Eu2VO4 [C2/m] by r2SCAN+U -> reflection dip wavelength λ$_{dip}$ 690 nm, dip reflectance 7 %
Y2Pt3ZnSn4 [P-4m2] by r2SCAN meta-GGA -> optical absorption per unit volume of a small spherical particle in water between 400 and 700 nm 15 μm²/μm³, optical absorption per unit volume of a small spherical particle in water between 700 and 1350 nm 7.8 μm²/μm³